First-principles data

With r2SCAN+rVV10, we obtain for Cu2NaO4Y (space group P21/m) a shear elastic modulus of 48 GPa and a Young's modulus of 124 GPa. Calculations on EuRhSn2 (space group Cmcm) with r²SCAN yield a shear elastic modulus of 35 GPa and a Young's modulus of 90 GPa.